Computed values

Calculations on monoclinic WBaN<sub>3</sub> (C2, no. 5) with r²SCAN shifted to the HSE06 gap yield a long-wavelength refractive index of 2.60, a clamped-ion dielectric permittivity ε(∞) of 6.74, an optical constant n at 589 nm of 3.10, a long-wavelength Δn of 0.626, a Δn(589 nm) of 1.415 and a photon energy at which the direct absorption coefficient reaches 1 μm⁻¹ of 2.25 eV.

With r²SCAN+D3(BJ), we obtain for a sheet of GeBiTe3 (P-31m) (2 layers) a computed energy band gap of 1.00 eV.

Calculations on tetragonal AlTaC<sub>2</sub> (P4/mmm, no. 123) with DFT-PBEsol yield a D(E) averaged from about 0.2 eV below to about 0.2 eV above E<sub>F</sub> of 0.226 states/eV per atom, a mean Fermi speed of 5.098 10⁵ m/s, a Hill-averaged shear modulus G<sub>H</sub> of 178.1 GPa, a modulus of elasticity (Hill average) of 438.6 GPa, a single-crystal elastic constant C11 of 530.6 GPa and a single-crystal elastic constant C12 of 176.6 GPa.

Calculations on GdFeB4 (Pbam) with DFT-r2SCAN yield a boron 2p occupation number per atom of 2.5 and a centre of gravity of the occupied B 2p states with respect to the Fermi energy of -4.40 eV.

Calculations on monoclinic silicon(IV) selenide (SiSe<sub>2</sub>) (P2<sub>1</sub>/c, no. 14) (temp. 300 K) with r²SCAN+rVV10 yield a median v<sub>g</sub> (heat carriers, lowest-κ direction) of 0.92 km s⁻¹ and a median phonon scattering time for heat-carrying modes in the direction of poorest heat conduction of 13 ps.

With DFT-HSE06, we obtain for molybdenum interstitial migration in hexagonal tungsten(IV) selenide (WSe<sub>2</sub>) (P6<sub>3</sub>/mmc, no. 194) (bulk 2H, q = +2, unpaired electrons: 4) (remark: r2SCAN's barrier changed by -0.13 eV from the smaller supercell to the larger, so it may not be converged in the cell's size) a (0 0 1) in-plane migration barrier of 0.85 eV.

With a dielectric-dependent hybrid + spin-orbit coupling, we obtain for the CaZr<sub>0.25</sub>Ti<sub>0.75</sub>O<sub>3</sub>/La<sub>0.5</sub>Bi<sub>0.5</sub>GaO<sub>3</sub> interface on a (001) K<sub>0.5</sub>Na<sub>0.5</sub>TaO<sub>3</sub> substrate (remark: this method failed a lab check: barrier for electrons) a ΔE<sub>c</sub> (La<sub>0.5</sub>Bi<sub>0.5</sub>GaO<sub>3</sub> relative to CaZr<sub>0.25</sub>Ti<sub>0.75</sub>O<sub>3</sub>) of 0.837 eV.

Calculations on orthorhombic Pd<sub>8</sub>La<sub>2</sub>P (Amm2, no. 38) with DFT-r2SCAN yield a principal EFG component V<sub>zz</sub> at the La site of -4.39 ×10²¹ V/m², a η<sub>Q</sub>(La) of 0.88, a magnitude of C<sub>Q</sub>(La) of 21.9 MHz, a frequency of the uppermost La NQR line of 4.30 MHz, a principal EFG component V<sub>zz</sub> at the P site of 2.34 ×10²¹ V/m² and a η<sub>Q</sub>(P) of 0.08.